DFT results

crystal & space group & system & method & remark & result \\
\hline
MgHgSe2 & Pmn21 & - & r2SCAN and r2SCAN+rVV10 & - & high-frequency dielectric constant ε∞ 6.72; ε_ion 5.89; refractive index n 2.59; birefringence Δn 0.128; below-bandgap Fresnel reflectance 0.197; αel 17.2 Å³ per formula unit \\
KBaHgAs & F-43m & - & r2SCAN+rVV10 & - & formation energy relative to the convex hull 40 meV per atom; energy of cohesion 2.52 eV atom⁻¹; crystal density 5.99 g/cc; formation energy with SOC -0.779 eV atom⁻¹ \\
MgHfN2 & I41/amd & temperature: 600 K & DFT (r2SCAN) & - & 50% quantile of the κL-weighted phonon frequency distribution 62 1/cm; 90% quantile of the κL-weighted phonon frequency distribution 333 1/cm \\
CuInZrS3 & Cmcm & - & DFT (r2SCAN) & - & shortest Cu–S distance 2.28 angstrom; shortest Zr–S distance 2.59 angstrom; shortest In–S distance 3.09 angstrom \\
MgZnMnF6 & P-31c & (10-12) surface, ending in 2 F over 2 F and MgZn, from the bulk band edges & hybrid DFT (HSE06) & - & conduction band minimum below the vacuum level 2.8 eV \\
BaIn2TeSe3 & C2 & - & hybrid DFT (HSE06) & - & calculated smallest valence-to-conduction band gap at the same k-point 2.709 eV \\
ordered Cs0.5Rb0.5VCl4 & R-3 & - & r2SCAN+U+rVV10 & - & EFG Vzz (Cs) -6.17 ×10²¹ V/m²; asymmetry parameter η of the Cs EFG tensor 0.00; Cs NQCC (absolute value) 0.512 MHz; frequency of the uppermost Cs NQR line 0.110 MHz; EFG Vzz (Rb) 0.78 ×10²¹ V/m²; asymmetry parameter η of the Rb EFG tensor 0.00 \\
CoNi2Pt3Cu6 & C2/m & - & hybrid DFT (HSE06) & doubtful & average volume per atom 13 A^3/atom \\
Cu3TaTe2S2 & Cmm2 & temperature: 300 K & DFT (r2SCAN) & - & 50% quantile of the κL-weighted phonon frequency distribution 39 1/cm; 90% quantile of the κL-weighted phonon frequency distribution 60 1/cm \\
LuAgF4 & P4/mmm & - & DFT (PBEsol) & - & minimum optical phonon frequency ω_min at the Γ point (imaginary modes negative) 72.69 1/cm; average high-frequency dielectric constant 2.815; strong-absorption onset (α = 10 μm⁻¹) 5.726 eV; spectral reflectance at 589 nm 7.036 %; real part of the complex refractive index at 589 nm 1.722; optical extinction coefficient at a wavelength of 589 nm 0.000 \\
ErMoO4Cl & C2/m & V_Cl center, growth conditions most conducive to defect formation & r2SCAN with HSE06 band edges & further charges may be stable & defect formation enthalpy with the Fermi energy at midgap -0.05 eV \\
VB2O4 & C2/c & - & r2SCAN+U & - & vibrational contribution to the free energy at 50 K 115 meV per atom; vibrational contribution to the free energy at 100 K 115 meV per atom; vibrational contribution to the free energy at 200 K 112 meV per atom; vibrational contribution to the free energy at 298 K 105 meV per atom; vibrational contribution to the free energy at 600 K 57 meV per atom; vibrational contribution to the free energy at 1000 K -56 meV per atom \\
Pt6Si5 (20-1) & P21/m & - & DFT (r2SCAN) & - & work function Φ 4.9 eV \\
Fr4ICl3 & Cmmm & - & r2SCAN+rVV10 & - & electron m* (∥ a) 0.35 m_e; conduction-band effective mass along b 0.35 m_e; c-axis electron effective mass 0.36 m_e \\
Y3Mn3S8 & R-3m & - & DFT (r2SCAN) & - & Bader partial charge averaged over Y sites 2.03 e; Bader partial charge averaged over Mn sites 1.31 e; Bader partial charge averaged over S sites -1.25 e \\
P21/c LaTaO4(100) on a R-3c LaAlO3(10-14) substrate & - & - & r2SCAN+rVV10 & - & work of separation per unit area 1.45 J m⁻²; shortest interatomic distance across the interface 2.37 angstrom; interface dipole potential -1.79 eV \\
CuAsOSe & P21 & - & r2SCAN shifted to the HSE06 gap & - & calculated absorption threshold measured from the band-gap energy 0.20 eV; photon energy hν at the 10 per micron onset of direct absorption 2.61 eV; coefficient of direct absorption for 589 nm light 4.7 per μm; ideal solar cell efficiency η (thickness L = 0.5 μm, direct absorption) 23.6 % \\
TiV2SiC4 & P3m1 & - & hybrid DFT (HSE06) & - & minimum optical phonon frequency ω_min at the Γ point (imaginary modes negative) 111.3 1/cm \\
ZrPdIn & Cmcm & - & MACE-MPA-0 (machine-learned potential) & - & minimum optical phonon frequency ω_min at the Γ point (imaginary modes negative) 67.83 1/cm \\
HfPt4S10 & C2/m & - & rVV10 & - & formation enthalpy -0.7 eV atom⁻¹ \\
ordered Cu2ZrSe1.5S1.5 & Cm & - & DFT (r2SCAN) & - & me* 0.67 m_e \\
RbPb2VCl8 & P2/m & - & hybrid DFT (HSE06) & - & magnitude of the largest V magnetic moment within atomic spheres 1.76 μB \\
R-3c CaCO3(10-14) on Pnma SrCO3(100) & - & - & r2SCAN+rVV10 & - & work of separation per unit area 0.884 J m⁻²; shortest interatomic distance across the interface 2.38 angstrom; interface dipole potential 0.204 eV \\
SiSeS & Ima2 & - & r2SCAN+rVV10 & - & Bader partial charge averaged over Si sites 2.49 e; Bader partial charge averaged over Se sites -1.14 e; Bader partial charge averaged over S sites -1.35 e \\
SnP2 & P-421m & temperature: 900, bands: hse06, carriers: holes, doping: 19 & strained cells' levels (r2SCAN, without spin-orbit coupling) & - & valence-band deformation potential 0.8 eV \\
Ca5MgTe6 & C2/m & Nd_Ca center, 4g site at (0, 0.33, 0) & hybrid DFT (HSE06) & 4f levels left out & (+/0) defect level above the top of the valence band 2.20 eV; (+/0) defect level below the bottom of the conduction band 0.17 eV \\
C2/m As2Te3(001) on an I-42d CuGaS2(110) substrate & - & - & r2SCAN+rVV10 & - & work of separation per unit area 0.263 J m⁻²; shortest interatomic distance across the interface 2.44 angstrom; interface dipole potential -0.566 eV \\
RhCo4Ga5 (110) & P4/mmm & slab thickness = 8.2 Å & DFT (PBEsol) & - & work function Φ 5.0 eV \\
TiNb2Si2 & P4/mbm & - & PET-OMat-S (machine-learned potential) & - & formation enthalpy -0.7 eV atom⁻¹ \\
BaMg & P4/mmm & - & DFT (r2SCAN) & - & calculated band gap Eg 0.0 eV \\
La6PtSb2 & P-62m & - & r2SCAN+rVV10 & - & saturation magnetization 0.037 T; electron spin polarisation at εF -18 % \\
Sb4O2S2TeSe & P-1 & P-1-ordered, unlike-pair fraction 100% & rev-vdW-DF2 & - & formation enthalpy -0.7 eV atom⁻¹ \\